Compound	Space group	Functional	Remark	Result	experimental value
LaIr2As2	P4/nmm	r2SCAN	-	highest phonon frequency 279 cm-1; mean phonon frequency 144 cm-1; Debye temperature of the mean phonon frequency 277 K; widest phonon gap 0 cm-1; zero point energy 26.9 meV/atom; isochoric specific heat at 298 K 0.177 J/(g K)	-
BaCuScSeS2	Cmcm	r2SCAN	-	highest phonon frequency 312 cm-1; highest longitudinal phonon frequency at gamma 312 cm-1; mean phonon frequency 165 cm-1; Debye temperature of the mean phonon frequency 317 K; widest phonon gap 0 cm-1; zero point energy 30.8 meV/atom	-
Ag2In2Se3S	C2	r2SCAN+rVV10	-	highest phonon frequency 330 cm-1; highest longitudinal phonon frequency at gamma 330 cm-1; mean phonon frequency 135 cm-1; Debye temperature of the mean phonon frequency 259 K; widest phonon gap 61 cm-1; zero point energy 25.1 meV/atom	-
lithium hexahydridoplatinate(IV)	No. 225	r2SCAN	-	highest phonon frequency 2213 cm-1; mean phonon frequency 819 cm-1; Debye temperature of the mean phonon frequency 1571 K; widest phonon gap 926 cm-1; zero point energy 152.3 meV/atom; isochoric specific heat at 298 K 0.533 J/(g K)	-
ordered Ba₀.₂Sr₀.₈S	No. 71	r2SCAN+rVV10	-	highest phonon frequency 289 cm-1; highest longitudinal phonon frequency at gamma 289 cm-1; mean phonon frequency 156 cm-1; Debye temperature of the mean phonon frequency 299 K; widest phonon gap 0 cm-1; zero point energy 29.0 meV/atom	-
C₁₀H₁₂FeN₆O₂PdS₄	No. 2	r2SCAN+rVV10	-	highest phonon frequency 3185 cm-1; mean phonon frequency 937 cm-1; Debye temperature of the mean phonon frequency 1798 K; widest phonon gap 851 cm-1; zero point energy 174.3 meV/atom; isochoric specific heat at 298 K 0.837 J/(g K)	-
MgCdTe2	R3m	r2SCAN+rVV10	-	highest phonon frequency 279 cm-1; highest longitudinal phonon frequency at gamma 279 cm-1; mean phonon frequency 131 cm-1; Debye temperature of the mean phonon frequency 251 K; widest phonon gap 78 cm-1; zero point energy 24.3 meV/atom	-
Ga2 Mo1 O6 V1	No. 15	r2SCAN+U	-	highest phonon frequency 821 cm-1; highest longitudinal phonon frequency at gamma 811 cm-1; mean phonon frequency 382 cm-1; Debye temperature of the mean phonon frequency 733 K; widest phonon gap 25 cm-1; zero point energy 71.1 meV/atom	-
Cu1 Ga5 O8	No. 216	r2SCAN	may be too low, without LO-TO splitting	highest phonon frequency 698 cm-1	-
alpha-BaCu₂Se₂	-	r2SCAN	-	highest phonon frequency 197 cm-1; mean phonon frequency 114 cm-1; Debye temperature of the mean phonon frequency 220 K; widest phonon gap 0 cm-1; zero point energy 21.3 meV/atom; isochoric specific heat at 298 K 0.287 J/(g K)	-
Fe3 Mn1 O5	No. 63	r2SCAN+U	-	highest phonon frequency 635 cm-1; mean phonon frequency 320 cm-1; Debye temperature of the mean phonon frequency 615 K; widest phonon gap 0 cm-1; zero point energy 59.6 meV/atom; isochoric specific heat at 298 K 0.598 J/(g K)	-
Mn1 Te4 Zn3	No. 215	r2SCAN+rVV10	-	highest phonon frequency 213 cm-1; highest longitudinal phonon frequency at gamma 212 cm-1; mean phonon frequency 128 cm-1; Debye temperature of the mean phonon frequency 245 K; widest phonon gap 23 cm-1; zero point energy 23.8 meV/atom	-
CsTa(PO4)2	C2/m	r2SCAN	-	highest phonon frequency 1291 cm-1	-
GaGeSe3	P-31m	r2SCAN+rVV10	-	highest phonon frequency 325 cm-1; mean phonon frequency 153 cm-1; Debye temperature of the mean phonon frequency 294 K; widest phonon gap 29 cm-1; zero point energy 28.5 meV/atom; isochoric specific heat at 298 K 0.311 J/(g K)	-
Ce1 F4 K1	No. 62	r2SCAN+U	-	highest phonon frequency 418 cm-1; highest longitudinal phonon frequency at gamma 416 cm-1; mean phonon frequency 216 cm-1; Debye temperature of the mean phonon frequency 414 K; widest phonon gap 0 cm-1; zero point energy 40.1 meV/atom	-
B2 Li3 O6 Sc1	No. 14	r2SCAN	-	highest phonon frequency 1412 cm-1; highest longitudinal phonon frequency at gamma 1412 cm-1; mean phonon frequency 517 cm-1; Debye temperature of the mean phonon frequency 991 K; widest phonon gap 238 cm-1; zero point energy 96.1 meV/atom	-
Al3 B1 Mg1 O9 Si1	No. 62	r2SCAN	-	highest phonon frequency 1479 cm-1; highest longitudinal phonon frequency at gamma 1479 cm-1; mean phonon frequency 542 cm-1; Debye temperature of the mean phonon frequency 1040 K; widest phonon gap 250 cm-1; zero point energy 100.8 meV/atom	-
Cu1 Sc5 Te8	No. 216	r2SCAN+rVV10	-	highest phonon frequency 262 cm-1; highest longitudinal phonon frequency at gamma 262 cm-1; mean phonon frequency 133 cm-1; Debye temperature of the mean phonon frequency 255 K; widest phonon gap 13 cm-1; zero point energy 24.7 meV/atom	-
Fe1 La1 O6 Sn1 Sr1	No. 7	r2SCAN+U	-	highest phonon frequency 703 cm-1; highest longitudinal phonon frequency at gamma 703 cm-1; mean phonon frequency 308 cm-1; Debye temperature of the mean phonon frequency 590 K; widest phonon gap 58 cm-1; zero point energy 57.2 meV/atom	-
LaO	Fddd	r2SCAN+rVV10	may be too low, without LO-TO splitting	highest phonon frequency 498 cm-1	-
In2 Li2 S6 Si1	No. 9	r2SCAN	-	highest phonon frequency 581 cm-1; highest longitudinal phonon frequency at gamma 575 cm-1; mean phonon frequency 240 cm-1; Debye temperature of the mean phonon frequency 460 K; widest phonon gap 101 cm-1; zero point energy 44.6 meV/atom	-
Ni3 Pt1	No. 139	r2SCAN	-	highest phonon frequency 277 cm-1; mean phonon frequency 179 cm-1; Debye temperature of the mean phonon frequency 343 K; widest phonon gap 0 cm-1; zero point energy 33.2 meV/atom; isochoric specific heat at 298 K 0.251 J/(g K)	-
CaAgTeF	P4/nmm	r2SCAN	-	highest phonon frequency 385 cm-1; highest longitudinal phonon frequency at gamma 385 cm-1; mean phonon frequency 143 cm-1; Debye temperature of the mean phonon frequency 275 K; widest phonon gap 0 cm-1; zero point energy 26.7 meV/atom	-
Al16 Hf6 Pt7	No. 225	r2SCAN	-	highest phonon frequency 417 cm-1; mean phonon frequency 215 cm-1; Debye temperature of the mean phonon frequency 412 K; widest phonon gap 58 cm-1; zero point energy 40.0 meV/atom; isochoric specific heat at 298 K 0.227 J/(g K)	-
Al6 B3 H4 Mg3 Na1 O31 Si6	No. 160	r2SCAN	-	highest phonon frequency 3953 cm-1; mean phonon frequency 619 cm-1; Debye temperature of the mean phonon frequency 1188 K; widest phonon gap 2319 cm-1; zero point energy 115.2 meV/atom; isochoric specific heat at 298 K 0.837 J/(g K)	-
As2 Ca4 S1	No. 122	r2SCAN	-	highest phonon frequency 279 cm-1; highest longitudinal phonon frequency at gamma 279 cm-1; mean phonon frequency 162 cm-1; Debye temperature of the mean phonon frequency 311 K; widest phonon gap 0 cm-1; zero point energy 30.1 meV/atom	-
Al1 As1 Ca1 O1	No. 186	r2SCAN	-	highest phonon frequency 795 cm-1; mean phonon frequency 277 cm-1; Debye temperature of the mean phonon frequency 531 K; widest phonon gap 253 cm-1; zero point energy 51.4 meV/atom; isochoric specific heat at 298 K 0.533 J/(g K)	-
La3 N6 Nb2	No. 139	r2SCAN	-	highest phonon frequency 841 cm-1; mean phonon frequency 302 cm-1; Debye temperature of the mean phonon frequency 579 K; widest phonon gap 0 cm-1; zero point energy 56.2 meV/atom; isochoric specific heat at 298 K 0.325 J/(g K)	-
ordered CdTe₀.₂₅Se₀.₇₅	No. 25	r2SCAN+rVV10	-	highest phonon frequency 201 cm-1; highest longitudinal phonon frequency at gamma 201 cm-1; mean phonon frequency 118 cm-1; Debye temperature of the mean phonon frequency 226 K; widest phonon gap 0 cm-1; zero point energy 21.9 meV/atom	-
Cu2 Hg1 S3 Si1 Te1	No. 8	r2SCAN	-	highest phonon frequency 497 cm-1; highest longitudinal phonon frequency at gamma 497 cm-1; mean phonon frequency 192 cm-1; Debye temperature of the mean phonon frequency 368 K; widest phonon gap 84 cm-1; zero point energy 35.6 meV/atom	-
Nb2C	P-3m1	r2SCAN	-	highest phonon frequency 641 cm-1; mean phonon frequency 334 cm-1; Debye temperature of the mean phonon frequency 641 K; widest phonon gap 263 cm-1; zero point energy 62.2 meV/atom; isochoric specific heat at 298 K 0.298 J/(g K)	Nb2C (phase not stated): Debye temperature = 411 K
Ca1 Mn1 Sb2	No. 129	r2SCAN+rVV10	has imaginary modes; may be too low, without LO-TO splitting	highest phonon frequency 219 cm-1	-